Crystal  Symmetry  Case  Functional  Result
Nb3W4Mo intermetallic  No. 99  (110) surface, 6.7 Å film  HSE06  calculated band gap 0.0 eV
francium zirconium telluride Fr2ZrTe3  No. 63  -  r²SCAN+rVV10  calculated minimum direct band gap 1.03 eV; calculated Eg (with SOC) 0.96 eV; calculated minimum vertical band gap in the presence of SOC 0.96 eV